Hf2Si (space group P-62m) by DFT (r2SCAN) -> cell volume (9 atoms) 169.8 Å³, volume per atom 18.86 Å³
Ni₁₂HgAl₃ (space group P4/mmm, #123) by PET-OMat-S (machine-learned potential) -> cell volume 187.7 Å³, number of atoms in the cell 16
TaSi (space group Cmmm, #65) by LAK -> cell volume (Z = 2) 63.69 Å³, volume per atom 15.92 Å³
Ca₄HfGe₃O₁₂ (space group P1̄, #2) by MACE-MPA-0 (machine-learned potential) -> cell volume 227.0 Å³, number of formula units Z 1, volume per atom 11.35 Å³